Computed values

formula, space group, case, functional, result
HgAsS2Br, P21/m, -, r²SCAN+rVV10, energy above hull 54 meV/atom; cohesive energy 2.55 eV/atom; density 5.32 g/cm³; formation energy with spin-orbit coupling -0.261 eV/atom
Ba3CrO5(101) surface, I4/mcm, "half a plane of O termination above O and Ba, from the bulk band edges", hybrid DFT (HSE06), surface electron affinity 1.42 eV
R-3 Pd20Te7(01-12) covered by P-6m2 NbN(10-11), -, -, r²SCAN+rVV10, work of separation 3.33 J/m²; shortest distance across 2.18 Å; contact potential -1.17 eV
LaLu2NbO7, Cmcm, -, DFT-PBEsol, energy of formation -3.42 eV per atom